{"compound": "NbVRh4Sn2", "space_group": "Cmmm, #65", "method": "rSCAN", "remark": "not the ground state; doubtful: it includes the strain energy of another functional's geometry", "enthalpy of mixing ΔH_mix from the I4/mmm end members VRh2Sn and NbRh2Sn [meV atom⁻¹]": -18.41}